Formula  Space group  System  Functional  Result
CdGaON  No. 29  substitutional Ag impurity at the Cd site  the study of a defect in DD-RSH-CAM (with r2SCAN's lattice and size correction)  defect acceptor ionization energy E$_{A}$ − E$_{V}$ from DD-RSH-CAM 1.21 eV; deepest defect level from the nearest band edge (DD-RSH-CAM) 0.84 eV
Rb$_{2}$HgO$_{2}$  No. 139  H interstitial  the study of a defect in DD-RSH-CAM (on r2SCAN's structures)  defect acceptor ionization energy E$_{A}$ − E$_{V}$ from DD-RSH-CAM 3.96 eV